Y2NiRhO6 (C2/m) by r²SCAN+U shifted to the HSE06 gap -> long-wavelength limit of the optical refractive index n_∞ 2.61, high-frequency dielectric constant ε_∞ 6.79, refractive index at 589 nm 2.40, double refraction at long wavelengths 0.392, optical birefringence at 589 nm 0.406, direct optical absorption onset E_onset at 1 μm⁻¹ 1.60 eV